orthorhombic C4TaTi2W (Pmm2, no. 25)
functional: r2SCAN-L
cell volume V: 87.83 Å³
number of atoms in the cell: 8

trigonal AlScSi2 (P-3m1, no. 164)
functional: DFT-PBEsol
cell volume V: 139.3 Å³
number of formula units Z: 2
volume per atom: 17.41 Å³

monoclinic Hg2Mg3O5 (C2/m, no. 12)
functional: PET-OMat-S (machine-learned potential)
cell volume V (20 atoms): 238.4 Å³

trigonal CMo2Nb2O3 (P3m1, no. 156)
functional: PET-MAD-S 1.6 (machine-learned potential)
cell volume V (8 atoms): 85.50 Å³